spin-polarised G₀W₀@HSE06 (with r2SCAN+U's spin-orbit coupling added) gives FeVO3 (space group R32) (start: HSE06) a HSE06+G0W0 band gap with spin-orbit coupling of 1.42 eV, a conduction-band-edge exchange splitting ΔEex (G₀W₀/HSE06 + SOC) of 1.67 eV and an onset of unoccupied d states measured from EC (G0W0+SOC, HSE06 starting point) of 0.00 eV.